First-principles data

- B3O8Tc [#4]: r²SCAN+rVV10 shear modulus μ 13 GPa, tensile modulus 32 GPa
- Sb2SiZn [#122], gap: own, wavelength: 589, thickness: 500: r²SCAN with independent particles and r²SCANh's gap, where absorption reaches 1 per μm (remark: by direct transitions alone, 0.32 eV above the indirect gap) photon energy at which the absorption coefficient reaches 1 μm⁻¹ 1.57 eV
- AgPS3 [#12], electron transport: HSE06 + spin-orbit coupling maximum S²σ/τ at room temperature 5.8 ×10¹⁰ W/(m K² s), maximum S²σ/τ at 600 K 16 ×10¹⁰ W/(m K² s), maximum S²σ/τ at 900 K 26 ×10¹⁰ W/(m K² s)
- CdCl6CsTb [#149]: r²SCAN+rVV10 shifted to the HSE06 gap long-wavelength refractive index 1.65, high-frequency relative permittivity 2.73, refractive index at a wavelength of 589 nm 1.68, static electronic birefringence 0.007, optical anisotropy Δn (589 nm) 0.008, reciprocal dispersive power 40
- Co3FeNi4 [#8]: PET-OMat-S (machine-learned potential) (remark: without LO-TO splitting) maximum zone-center phonon frequency (no LO-TO splitting) 288 cm-1
- Ge2PdSc3Zn3 [#189]: r²SCAN electric field gradient (EFG) V_zz at scandium nuclei 1.13 ×10²¹ V/m², η_Q(Sc) 0.33, absolute value of eQV_zz/h at the scandium nucleus 6.01 MHz, highest pure quadrupole resonance frequency of scandium 1.27 MHz, electric field gradient (EFG) V_zz at palladium nuclei 0.94 ×10²¹ V/m², η_Q(Pd) 0.00
- amorphous Si0.514B0.486:H (28 at.% H, mass density 2.081 g cm⁻³): r²SCAN+rVV10 (remark: a learned potential made the glass) isotropic pressure 3.2 GPa
- VSnS2Se2 [P-3m1], +2% biaxial strain in the (0001) plane, other dimensions held: OFR2 DOS near E_F (about ±0.2 eV) 0.404 states/eV per atom, spin polarization P close to the Fermi level 79.63 %, largest single-site spin moment (m_max) 1.357 μB
- β-Ga2O3, Sn–Mg complex (Sn_Ga–Mg_Ga): PBE0 trap level E_t − E_v (0/+1) 0.88 eV
- Hg4KNa2 [#139]: r²SCAN absolute value of eQV_zz/h at the sodium nucleus 0.999 MHz, highest pure quadrupole resonance frequency of sodium 0.499 MHz
- amorphous Ge31Ga11Se48Te10: r²SCAN+rVV10 (remark: a learned potential made the glass; this method failed its lab check; its conductivities tend to be low) vibrational thermal conductivity at 600 K in the Allen–Feldman model 0.181 W/(m K)
- Au5Ta [#12]: rev-vdW-DF2 calculated energy band gap 0.00 eV
- NaPSr [#189]: r²SCAN+rVV10 absolute value of eQV_zz/h at the strontium nucleus 45.8 MHz, highest pure quadrupole resonance frequency of strontium 7.64 MHz
- LaO12Ti6 [#8]: r²SCAN+U shifted to the HSE06 gap calculated blueshift of the absorption onset from the bandgap 0.08 eV, direct-transition absorption onset at α = 10 × 10⁴ cm⁻¹ 1.30 eV, optical absorption coefficient for vertical transitions at a wavelength of 589 nm 20 per μm, limiting efficiency of a 0.5-micrometre-thick solar cell based on the direct absorption spectrum 30.2 %
- SrLaZnRuO6 [Pc], at 600 K: r²SCAN third-order force as a percentage of the second-order force for classical thermal displacements 22, percentage share of four-phonon interactions in the scattering of heat-conducting phonons 14, percentage of κ_lat carried by phonon coherences 36
- Co2N5Th3 [#71]: r²SCAN+rVV10 cell volume per atom 13.4 Å³ per atom